DFT results

[DD-RSH-CAM+SOC] magnesium cadmium zinc sulfide MgCdZn₂S₄ (P4̄2m, No. 111): calculated smallest direct gap = 3.816 eV
[r2SCAN+U] rubidium vanadium fluoride RbVF₄ (Cmmm, No. 65): elastic constant (C44) = 1.5 GPa, elastic constant (C55) = 1.9 GPa, elastic constant (C66) = 40.5 GPa
[AM05] intermetallic LiMgNiPb (F4̄3m, No. 216): volume = 16.2 Å³/atom
[r2SCAN+rVV10] orthorhombic Pd₂B(010) on top of orthorhombic CsO(011): shortest distance across = 2.37 Å, interface dipole = 3.13 eV
[r2SCAN] intermetallic La₂Ir₂Al (Immm, No. 71) (remark: metallic, and in good metals electrons carry most of the heat): bulk over shear modulus = 4.13, longitudinal sound speed = 3.67 km/s, transverse sound speed = 1.57 km/s, mean sound speed = 1.77 km/s, Debye temperature = 187 K, minimum lattice thermal conductivity = 0.48 W/(m K)
[HSE06] strontium vanadium fluoride SrVF₆ (R3̄m, No. 166), under biaxial strain of -1% in the (112̄0) plane: lowest optical phonon at the zone centre (negative if imaginary) = 21.59 cm⁻¹
[r2SCAN+rVV10] barium mercury neptunium bromide BaHgNpBr₆ (P312, No. 149): site moments (Hg) = -0.04 μB, site moments (Np) = 3.02 μB
[r2SCAN+U] Mn6O7F5 (C2): mean Bader charge (Mn) = 1.94 e, mean Bader charge (O) = -1.12 e, mean Bader charge (F) = -0.75 e
[HSE06 + SOC] AgCuHgSnTe₄ (I4̄, No. 82), conduction-band electrons: Seebeck coefficient at 900 K (doping 1e+18 per cm³) = -105 μV/K, Seebeck coefficient at 900 K (doping 1e+19 per cm³) = -154 μV/K, Seebeck coefficient at 900 K (doping 1e+20 per cm³) = -120 μV/K
[r2SCAN with hybrid band edges] Ga₀.₆Si₀.₄O₁.₄₆N₀.₁₆ gate dielectric on GaN (remark: a learned potential made the glass): hole barrier = 0.901 eV
[r2SCAN] intermetallic CaMgAu (I4/mmm, No. 139): unscreened plasma energy of free electrons = 4.82 eV, least unscreened plasma energy over polarisations = 2.85 eV, lowest plasmon = 4.21 eV, width of clear window above plasmon = 0.00 eV, plasmonic quality −ε1/ε2 at 633 nm = 1.2, sunlight absorbed by an opaque piece = 24 %
[r2SCAN] AmMg3P3 (P63/mmc): mean Bader basin volume (Am) = 21.1 Å³, mean Bader basin volume (Mg) = 6.8 Å³, mean Bader basin volume (P) = 38.8 Å³
[r2SCAN] intermetallic LaPt₂CuGa₂ (Cmmm, No. 65): resistivity times mean free path along worst axis = 18.7 ×10⁻¹⁶ Ω m²
[r2SCAN+rVV10] BeSn2F6 (C2/c): hole density of states mass = 8.5 m_e, effective density of valence states at 300 K = 6.2e+20 per cm³, distance to the next valence band = 0.00 eV
[r2SCAN] intermetallic Ta₅Ga₂Sn (I4/mcm, No. 140): elastic constant (C11) = 369 GPa, elastic constant (C12) = 103 GPa, elastic constant (C13) = 130 GPa, elastic constant (C33) = 298 GPa, elastic constant (C44) = 89.9 GPa, elastic constant (C66) = 101 GPa
[r2SCAN] intermetallic MgPd₅Ag₄ (P4/mmm, No. 123): mean Bader charge (Mg) = 1.59 e, mean Bader charge (Pd) = -0.39 e, mean Bader charge (Ag) = 0.09 e
[r2SCAN] Pt9Zn2Ga (P4/mmm): electrons per atom (filled shells, Pt 5d) = 9.0, band centre from the Fermi level (filled shells, Pt 5d) = -3.37 eV, electrons per atom (filled shells, Zn 3d) = 10, band centre from the Fermi level (filled shells, Zn 3d) = -7.06 eV, electrons per atom (filled shells, Ga 4s) = 1.3, band centre from the Fermi level (filled shells, Ga 4s) = -6.86 eV
[r2SCAN] nickel gallium phosphide Ni₈GaP₂ (P1̄, No. 2): states at the Fermi level = 0.60 per eV per atom
[MS0] cesium zinc arsenide CsZn₄As₃ (P4/mmm, No. 123), neutral vacant As site (4-fold site), 32-atom supercell, referenced to the pure elements (remark: doubtful: it includes the strain energy of another functional's geometry): formation energy = 1.91 eV
[r2SCAN, harmonic] chromium manganese boride CrMnB₃ (Cmcm, No. 63): top of the phonon spectrum by r2SCAN = 960 cm⁻¹, lowest phonon among the waves that double the cell (negative if imaginary) by r2SCAN = 98 cm⁻¹, ratio of the lowest phonon gap's upper edge to its lower (1 if there is no gap) by r2SCAN = 1.23, harmonic heat capacity per volume at 298 K by r2SCAN = 3.345 MJ/(m³·K)
[r2SCAN with HSE06 band edges] Sr₃P₆O₆N₈ (P3̄, No. 147), H in an interstitial position: transition level above valence band (+1/-1) = 2.81 eV, transition level below conduction band (+1/-1) = 3.20 eV
[r2SCAN+rVV10] C₁₆H₂₈Cl₂Pt (P1̄, No. 2): field gradient Vzz (Cl) = 22.9 ×10²¹ V/m², field gradient's asymmetry (Cl) = 0.05, quadrupole coupling size (Cl) = 45.2 MHz, highest NQR line (Cl) = 22.6 MHz
[HSE06+D3] GeAs₂Te₄ (R3̄m, No. 166): calculated least direct gap = 0.37 eV, density = 6.70 g/cm³; vs lab value: density 6.26 g/cm³ (trigonal, X-ray density)
[SCAN] Pb₂SnSTe₂ (P3̄m1, No. 164): hole mass (harmonic mean over directions) = 0.095 m_e